Ta5Hg in P4/mmm, on the lattice of Zr5Hg by DFT-HSE06 => lowest optical phonon at the zone centre (negative if imaginary) -27.42 cm⁻¹
Zn3Cd2S4Se in I-4m2, No. 119 by PBE0 => lowest optical phonon at the zone centre (negative if imaginary) 38.67 cm⁻¹
TiCsO6I in P312, No. 149, (0001) in-plane biaxial strain of -2% by DFT-PBEsol => lowest optical phonon at the zone centre (negative if imaginary) 54.37 cm⁻¹, mean electronic relative permittivity 3.613, long-wavelength refractive index (mean over directions) 1.901, birefringence (extraordinary less ordinary index) -0.369
Zn4BeSe2Te3 in Cm, No. 8 by DFT-PBEsol => lowest optical phonon at the zone centre (negative if imaginary) 46.61 cm⁻¹
Zn3Hg2S2Te3 in Imm2, No. 44, +2% uniaxial deformation along [100], cell otherwise fixed by DFT-PBEsol => lowest optical phonon at the zone centre (negative if imaginary) 13.48 cm⁻¹
PtCo2Ti in P4/mmm, No. 123, (001) in-plane biaxial strain of -0.75% by DFT-r2SCAN (remark: doubtful) => lowest optical phonon at the zone centre (negative if imaginary) 145.7 cm⁻¹
AlGa2In2Sb5 in I-4m2, No. 119 by PET-OMAD-S (machine-learned potential) => lowest optical phonon at the zone centre (negative if imaginary) 36.65 cm⁻¹
Pd2TiMg in Fm-3m, No. 225, in the unit cell of MgHfPd2 by DFT-PBEsol => lowest optical phonon at the zone centre (negative if imaginary) 71.68 cm⁻¹
Ga3In2As2Sb3 in R3m, No. 160, (10-10)-plane biaxial strain: +1%, cell clamped out of plane by PET-OMAD-S (machine-learned potential) => lowest optical phonon at the zone centre (negative if imaginary) 28.71 cm⁻¹
RhW4 in I4/mmm, No. 139 by DFT-PBEsol => lowest optical phonon at the zone centre (negative if imaginary) 99.24 cm⁻¹
Eu2O2Se in P-3m1, No. 164 by DFT-r2SCAN => lowest optical phonon at the zone centre (negative if imaginary) 98.24 cm⁻¹
Nb4N5 in I4/m, No. 87, (001) in-plane biaxial strain of -1.6% by DFT-r2SCAN => lowest optical phonon at the zone centre (negative if imaginary) 149.9 cm⁻¹
AuAgS2 in C2/m, No. 12, +1% [100] uniaxial strain by r2SCAN+D3(BJ) => lowest optical phonon at the zone centre (negative if imaginary) 40.87 cm⁻¹
AuBa in P6_3/mmc, No. 194 by PET-OMAD-S (machine-learned potential) => lowest optical phonon at the zone centre (negative if imaginary) 49.76 cm⁻¹
SnPb3S4 in R-3m, No. 166, (0001)-plane biaxial strain: +2.4%, cell clamped out of plane by DFT (LDA) => lowest optical phonon at the zone centre (negative if imaginary) -59.48 cm⁻¹
Mg2LaHgP3 in P63/mmc by DFT-PBEsol (remark: doubtful: differences from other cells or methods may come from unequal k-meshes, smearings or other settings) => lowest optical phonon at the zone centre (negative if imaginary) 11.77 cm⁻¹